First-principles data

tetragonal Ca7Ni4Si13 [P4/m, #83] was studied in DFT-r2SCAN, where its ħω_p (intraband, unscreened) equals 2.52 eV, its smallest eigenvalue of the unscreened plasma frequency tensor equals 1.76 eV, its lowest plasmon excitation energy equals 15.91 eV, its solar absorptance of an opaque sample equals 46 %, its T_lum (film thickness 10 nm) equals 21 % and its spectral extent of optical hyperbolicity equals 0.00 eV.
Within DFT-r2SCAN, orthorhombic Hf3CAs [Cmcm, #63] is found to have a ħω_p (intraband, unscreened) of 3.35 eV, a smallest eigenvalue of the unscreened plasma frequency tensor of 2.79 eV, a lowest plasmon excitation energy of 19.93 eV, a solar absorptance of an opaque sample of 48 %, a T_lum (film thickness 10 nm) of 27 % and a spectral extent of optical hyperbolicity of 0.00 eV.
Within DFT-r2SCAN, MgAl3Ge3 [R-3] is found to have a ħω_p (intraband, unscreened) of 3.66 eV, a smallest eigenvalue of the unscreened plasma frequency tensor of 3.50 eV, a lowest plasmon excitation energy of 15.26 eV, a solar absorptance of an opaque sample of 56 %, a T_lum (film thickness 10 nm) of 30 % and a spectral extent of optical hyperbolicity of 0.00 eV.
Within DFT-r2SCAN, monoclinic Ni2Cu8Zn [C2/m, #12] is found to have a ħω_p (intraband, unscreened) of 6.77 eV, a smallest eigenvalue of the unscreened plasma frequency tensor of 6.43 eV, a lowest plasmon excitation energy of 10.67 eV, a localized surface plasmon resonance quality factor −ε1/ε2 at 633 nm of 0.65, a solar absorptance of an opaque sample of 29 % and a T_lum (film thickness 10 nm) of 27 %.
Within r2SCAN+rVV10, monoclinic BaPd2Sb2 [P21/m, #11] is found to have a ħω_p (intraband, unscreened) of 4.00 eV, a smallest eigenvalue of the unscreened plasma frequency tensor of 1.88 eV, a lowest plasmon excitation energy of 12.06 eV, a localized surface plasmon resonance quality factor −ε1/ε2 at 633 nm of 0.54, a solar absorptance of an opaque sample of 42 % and a T_lum (film thickness 10 nm) of 55 %.
Within DFT-r2SCAN, orthorhombic Ag7Zn2GaSn2 [Cmmm, #65] is found to have a ħω_p (intraband, unscreened) of 6.74 eV, a smallest eigenvalue of the unscreened plasma frequency tensor of 6.02 eV, a lowest plasmon excitation energy of 10.23 eV, a localized surface plasmon resonance quality factor −ε1/ε2 at 633 nm of 1.3, a solar absorptance of an opaque sample of 21 % and a T_lum (film thickness 10 nm) of 26 %.
orthorhombic TaNb2Pd [Cmmm, #65] was studied in DFT-r2SCAN, where its ħω_p (intraband, unscreened) equals 5.85 eV, its smallest eigenvalue of the unscreened plasma frequency tensor equals 4.68 eV, its lowest plasmon excitation energy equals 13.02 eV, its localized surface plasmon resonance quality factor −ε1/ε2 at 633 nm equals 0.35, its solar absorptance of an opaque sample equals 33 % and its T_lum (film thickness 10 nm) equals 18 %.
Within DFT-r2SCAN, tetragonal Mn2Ni9Al [P4/mmm, #123] is found to have a ħω_p (intraband, unscreened) of 4.91 eV, a smallest eigenvalue of the unscreened plasma frequency tensor of 4.78 eV, a lowest plasmon excitation energy of 11.91 eV, a localized surface plasmon resonance quality factor −ε1/ε2 at 633 nm of 0.04, a solar absorptance of an opaque sample of 37 % and a T_lum (film thickness 10 nm) of 16 %.
Within DFT-r2SCAN, orthorhombic ScPdGe [Pnma, #62] is found to have a ħω_p (intraband, unscreened) of 3.18 eV, a smallest eigenvalue of the unscreened plasma frequency tensor of 2.60 eV, a lowest plasmon excitation energy of 15.60 eV, a solar absorptance of an opaque sample of 49 %, a T_lum (film thickness 10 nm) of 28 % and a spectral extent of optical hyperbolicity of 0.00 eV.
Within DFT-r2SCAN, rhombohedral BaCa3Mg8 [R3m, #160] is found to have a ħω_p (intraband, unscreened) of 3.57 eV, a smallest eigenvalue of the unscreened plasma frequency tensor of 3.51 eV, a lowest plasmon excitation energy of 9.62 eV, a localized surface plasmon resonance quality factor −ε1/ε2 at 633 nm of 2.2, a solar absorptance of an opaque sample of 23 % and a T_lum (film thickness 10 nm) of 51 %.
Within DFT-r2SCAN, Sr2AuIn7 [P4mm] is found to have a ħω_p (intraband, unscreened) of 4.44 eV, a smallest eigenvalue of the unscreened plasma frequency tensor of 2.24 eV, a lowest plasmon excitation energy of 10.96 eV, a localized surface plasmon resonance quality factor −ε1/ε2 at 633 nm of 0.15, a solar absorptance of an opaque sample of 36 % and a T_lum (film thickness 10 nm) of 18 %.
tetragonal YAu2Al2 [P4/nmm, #129] was studied in DFT-r2SCAN, where its ħω_p (intraband, unscreened) equals 5.56 eV, its smallest eigenvalue of the unscreened plasma frequency tensor equals 4.71 eV, its lowest plasmon excitation energy equals 12.07 eV, its localized surface plasmon resonance quality factor −ε1/ε2 at 633 nm equals 0.49, its solar absorptance of an opaque sample equals 37 % and its T_lum (film thickness 10 nm) equals 38 %.
Within DFT-r2SCAN, orthorhombic Sr2Pd3Al5 [Ibam, #72] is found to have a ħω_p (intraband, unscreened) of 3.39 eV, a smallest eigenvalue of the unscreened plasma frequency tensor of 2.94 eV, a lowest plasmon excitation energy of 12.72 eV, a localized surface plasmon resonance quality factor −ε1/ε2 at 633 nm of 1.1, a solar absorptance of an opaque sample of 33 % and a T_lum (film thickness 10 nm) of 40 %.
tetragonal Ni5RuPt4 [P4/mmm, #123] was studied in DFT-r2SCAN, where its ħω_p (intraband, unscreened) equals 5.72 eV, its smallest eigenvalue of the unscreened plasma frequency tensor equals 4.45 eV, its lowest plasmon excitation energy equals 23.03 eV, its localized surface plasmon resonance quality factor −ε1/ε2 at 633 nm equals 0.84, its solar absorptance of an opaque sample equals 24 % and its T_lum (film thickness 10 nm) equals 17 %.
Y2Sc3S4 [P-3m1] was studied in DFT-r2SCAN, where its ħω_p (intraband, unscreened) equals 2.93 eV, its smallest eigenvalue of the unscreened plasma frequency tensor equals 2.65 eV, its lowest plasmon excitation energy equals 18.28 eV, its localized surface plasmon resonance quality factor −ε1/ε2 at 633 nm equals 0.83, its solar absorptance of an opaque sample equals 39 % and its T_lum (film thickness 10 nm) equals 56 %.
monoclinic Ba3Zn2Si4 [C2/m, #12] was studied in DFT-r2SCAN, where its ħω_p (intraband, unscreened) equals 1.97 eV, its smallest eigenvalue of the unscreened plasma frequency tensor equals 1.01 eV, its lowest plasmon excitation energy equals 11.20 eV, its solar absorptance of an opaque sample equals 60 %, its T_lum (film thickness 10 nm) equals 34 % and its spectral extent of optical hyperbolicity equals 0.00 eV.
θ-CuGa2 was studied in DFT-r2SCAN, where its ħω_p (intraband, unscreened) equals 7.91 eV, its smallest eigenvalue of the unscreened plasma frequency tensor equals 6.54 eV, its lowest plasmon excitation energy equals 14.66 eV, its localized surface plasmon resonance quality factor −ε1/ε2 at 633 nm equals 0.13, its solar absorptance of an opaque sample equals 29 % and its T_lum (film thickness 10 nm) equals 11 %.
Within DFT-r2SCAN, hexagonal PaRuP [P-6m2, #187] is found to have a ħω_p (intraband, unscreened) of 2.99 eV, a smallest eigenvalue of the unscreened plasma frequency tensor of 2.33 eV, a lowest plasmon excitation energy of 17.22 eV, a solar absorptance of an opaque sample of 44 %, a T_lum (film thickness 10 nm) of 18 % and a spectral extent of optical hyperbolicity of 0.37 eV.
Within DFT-r2SCAN, LaCu2AlSn [P4/nmm] is found to have a ħω_p (intraband, unscreened) of 4.75 eV, a smallest eigenvalue of the unscreened plasma frequency tensor of 4.21 eV, a lowest plasmon excitation energy of 13.35 eV, a localized surface plasmon resonance quality factor −ε1/ε2 at 633 nm of 0.01, a solar absorptance of an opaque sample of 43 % and a T_lum (film thickness 10 nm) of 31 %.
Within DFT-r2SCAN, tetragonal MgRh2Al [P4/mmm, #123] is found to have a ħω_p (intraband, unscreened) of 6.15 eV, a smallest eigenvalue of the unscreened plasma frequency tensor of 5.91 eV, a lowest plasmon excitation energy of 18.63 eV, a localized surface plasmon resonance quality factor −ε1/ε2 at 633 nm of 0.24, a solar absorptance of an opaque sample of 39 % and a T_lum (film thickness 10 nm) of 31 %.
Within r2SCAN+rVV10, monoclinic Y3AsTe2 [C2/m, #12] is found to have a ħω_p (intraband, unscreened) of 3.65 eV, a smallest eigenvalue of the unscreened plasma frequency tensor of 3.04 eV, a lowest plasmon excitation energy of 16.18 eV, a solar absorptance of an opaque sample of 58 %, a T_lum (film thickness 10 nm) of 66 % and a spectral extent of optical hyperbolicity of 0.20 eV.
Sr2AlSi [Amm2] was studied in DFT-r2SCAN, where its ħω_p (intraband, unscreened) equals 2.15 eV, its smallest eigenvalue of the unscreened plasma frequency tensor equals 0.96 eV, its lowest plasmon excitation energy equals 11.43 eV, its onset of interband transitions equals 0.36 eV, its solar absorptance of an opaque sample equals 58 % and its T_lum (film thickness 10 nm) equals 37 %.
Within DFT-r2SCAN, pyrite CuTe2 is found to have a ħω_p (intraband, unscreened) of 3.31 eV, a lowest plasmon excitation energy of 17.67 eV, a solar absorptance of an opaque sample of 48 %, a T_lum (film thickness 10 nm) of 27 % and an average imaginary part of the interband relative permittivity (800–2500 nm) of 23.
Within DFT-r2SCAN, rhombohedral SrCuZnGa [R3m, #160] is found to have a ħω_p (intraband, unscreened) of 5.16 eV, a smallest eigenvalue of the unscreened plasma frequency tensor of 3.34 eV, a lowest plasmon excitation energy of 11.23 eV, a localized surface plasmon resonance quality factor −ε1/ε2 at 633 nm of 0.64, a solar absorptance of an opaque sample of 39 % and a T_lum (film thickness 10 nm) of 42 %.